DFT results

According to r2SCAN+rVV10, ZrW2S5Se [Cm, No. 8] (at 3 GPa) has a distance from zirconium to the furthest atom in its first coordination sphere of 2.646 angstrom and a dilatation ΔV/V of -6.147 %.